{"compound": "N3H12Al2P3O12", "space_group": "C2/c", "method": "r2SCAN meta-GGA", "CBM effective mass [m0]": 0.51}
{"compound": "Sr8ON4", "space_group": "F-43m", "method": "r2SCAN+rVV10", "CBM effective mass [m0]": 0.83}
{"compound": "Ba3OSe2", "space_group": "C2/c", "method": "r2SCAN+rVV10", "CBM effective mass [m0]": 1.40}
{"compound": "Sn4PbTe5", "space_group": "R-3m", "method": "vdW-DF2", "remark": "doubtful", "CBM effective mass [m0]": 0.14}